{"compound": "Mg2GaTaN4", "space_group": "Pmn21", "method": "r2SCAN", "C44 [GPa]": 75.5, "C55 [GPa]": 76.1, "C66 [GPa]": 60.3}
{"compound": "Ni₄TiZr₂P₄", "space_group": "Pm, #6", "method": "r2SCAN", "C11 [GPa]": 266, "C12 [GPa]": 111, "C13 [GPa]": 107, "C22 [GPa]": 277, "C23 [GPa]": 114, "C33 [GPa]": 301}
{"compound": "Rh₂Sr₂P", "space_group": "C2/c, #15", "method": "r2SCAN", "C46 [GPa]": 9.9}
{"compound": "C₆H₇BrO₄", "space_group": "P2₁, #4", "method": "r2SCAN+rVV10", "C44 [GPa]": 7.8, "C55 [GPa]": 3.8, "C66 [GPa]": 2.9, "C15 [GPa]": 0.6, "C25 [GPa]": 1.4, "C35 [GPa]": -0.7}
{"compound": "InCoY₃", "space_group": "P1̄, #2", "method": "r2SCAN", "C45 [GPa]": -0.4, "C46 [GPa]": 0.3, "C56 [GPa]": -2.5}
{"compound": "CaB₅O₇F₃", "space_group": "Cmc2₁, #36", "method": "r2SCAN", "C44 [GPa]": 22.8, "C55 [GPa]": 95.1, "C66 [GPa]": 16.2}
{"compound": "ZrHf₅N₆", "space_group": "C2/m, #12", "method": "r2SCAN", "C44 [GPa]": 203, "C55 [GPa]": 201, "C66 [GPa]": 165, "C15 [GPa]": -53.3, "C25 [GPa]": 51.9, "C35 [GPa]": 0.9}
{"compound": "Sn₃Y₁₀Te₃", "space_group": "P6̄2m, #189", "method": "r2SCAN", "C11 [GPa]": 128, "C12 [GPa]": 48.9, "C13 [GPa]": 28.4, "C33 [GPa]": 115, "C44 [GPa]": 34.2}
{"compound": "Cr₃Fe₂MgO₈", "space_group": "Cm, #8", "method": "r2SCAN+U", "C46 [GPa]": 23.1}
{"compound": "C₁₁H₁₄O₃S₂", "space_group": "P2₁, #4", "method": "r2SCAN+rVV10", "C44 [GPa]": 5.4, "C55 [GPa]": 5.1, "C66 [GPa]": 3.7, "C15 [GPa]": -1.5, "C25 [GPa]": 1.4, "C35 [GPa]": -2.5}
{"compound": "Ga₆NiSr", "space_group": "P4/mmm, #123", "method": "r2SCAN", "C11 [GPa]": 138, "C12 [GPa]": 32.4, "C13 [GPa]": 50.5, "C33 [GPa]": 143, "C44 [GPa]": 36.5, "C66 [GPa]": 36.9}
{"compound": "Sn₂RhTi₆", "space_group": "P6̄2m, #189", "method": "r2SCAN", "C11 [GPa]": 202, "C12 [GPa]": 110, "C13 [GPa]": 90.8, "C33 [GPa]": 173, "C44 [GPa]": 82.1}
{"compound": "Ga₄HCl₆", "space_group": "Pmn2₁, #31", "method": "r2SCAN+rVV10", "C44 [GPa]": 8.8, "C55 [GPa]": 5.6, "C66 [GPa]": 10.3}
{"compound": "Co₂Fe₅", "space_group": "C2/m, #12", "method": "r2SCAN", "C44 [GPa]": 72.5, "C55 [GPa]": 95.7, "C66 [GPa]": 114, "C15 [GPa]": 39.9, "C25 [GPa]": -33.3, "C35 [GPa]": -2.2}
{"compound": "RbFeBP₂O₉H", "space_group": "P2₁/c, #14", "method": "r2SCAN+U", "C44 [GPa]": 26.0, "C55 [GPa]": 28.7, "C66 [GPa]": 47.5, "C15 [GPa]": 24.4, "C25 [GPa]": 16.8, "C35 [GPa]": 19.2}
{"compound": "Pt₆YSb", "space_group": "P4/mmm, #123", "method": "r2SCAN", "C11 [GPa]": 241, "C12 [GPa]": 183, "C13 [GPa]": 172, "C33 [GPa]": 250, "C44 [GPa]": 71.7, "C66 [GPa]": 68.0}
{"compound": "InIrTb", "space_group": "P6̄2m, #189", "method": "r2SCAN", "C11 [GPa]": 170, "C12 [GPa]": 101, "C13 [GPa]": 99.1, "C33 [GPa]": 147, "C44 [GPa]": 48.6}
{"compound": "Ag₂RhSr₄", "space_group": "C2/m, #12", "method": "r2SCAN", "C46 [GPa]": 3.9}
{"compound": "CsTi3Si2O(PO4)6", "space_group": "C2/c", "method": "r2SCAN+U", "C46 [GPa]": -1.3}
{"compound": "La4Al", "space_group": "I4/m", "method": "r2SCAN", "C16 [GPa]": -2.7}
{"compound": "SnCuPdSc", "space_group": "F4̄3m, #216", "method": "r2SCAN", "C11 [GPa]": 137, "C12 [GPa]": 118, "C44 [GPa]": 66.1}
{"compound": "(NH₄)₂Zn(H₂P₂O₇)₂·2H₂O", "space_group": "P1̄, #2", "method": "r2SCAN+rVV10", "C24 [GPa]": 2.1, "C25 [GPa]": 7.1, "C26 [GPa]": 1.7, "C34 [GPa]": 4.5, "C35 [GPa]": 9.1, "C36 [GPa]": 2.9}
{"compound": "SrB2Se4", "space_group": "Cc", "method": "r2SCAN", "C46 [GPa]": -1.6}
{"compound": "ReTl₂Cl₆", "space_group": "Fm3̄m, #225", "method": "r2SCAN+rVV10", "C11 [GPa]": 35.2, "C12 [GPa]": 19.0, "C44 [GPa]": 14.5}
{"compound": "ZnAuMn", "space_group": "P6̄2m, #189", "method": "r2SCAN", "C11 [GPa]": 184, "C12 [GPa]": 102, "C13 [GPa]": 84.3, "C33 [GPa]": 120, "C44 [GPa]": 40.8}
{"compound": "Ta₃Li₂N₅", "space_group": "C2/m, #12", "method": "r2SCAN", "C11 [GPa]": 395, "C12 [GPa]": 128, "C13 [GPa]": 127, "C22 [GPa]": 630, "C23 [GPa]": 132, "C33 [GPa]": 498}
{"compound": "C30H22N8O2", "space_group": "P-1", "method": "r2SCAN+rVV10", "C44 [GPa]": 10.0, "C55 [GPa]": 8.0, "C66 [GPa]": 9.6, "C14 [GPa]": 1.0, "C15 [GPa]": -1.6, "C16 [GPa]": 5.6}
{"compound": "TiCr₃Ag₃S₈", "space_group": "Cm, #8", "method": "r2SCAN", "C44 [GPa]": 10.8, "C55 [GPa]": 10.5, "C66 [GPa]": 34.9, "C15 [GPa]": 3.1, "C25 [GPa]": 7.0, "C35 [GPa]": 12.1}
{"compound": "Mo2Ru5AlB2", "space_group": "P4/mbm", "method": "r2SCAN", "C11 [GPa]": 518, "C12 [GPa]": 185, "C13 [GPa]": 160, "C33 [GPa]": 592, "C44 [GPa]": 195, "C66 [GPa]": 181}
{"compound": "RuMoV₁₄", "space_group": "P4/mmm, #123", "method": "r2SCAN", "C11 [GPa]": 305, "C12 [GPa]": 135, "C13 [GPa]": 138, "C33 [GPa]": 294}
{"compound": "PtNiLa₂", "space_group": "P2₁/m, #11", "method": "r2SCAN", "C46 [GPa]": 3.5}
{"compound": "AlCuPd₂Mg₂Y₃", "space_group": "Amm2, #38", "method": "r2SCAN", "C11 [GPa]": 99.7, "C12 [GPa]": 69.9, "C13 [GPa]": 72.3, "C22 [GPa]": 112, "C23 [GPa]": 48.7, "C33 [GPa]": 103}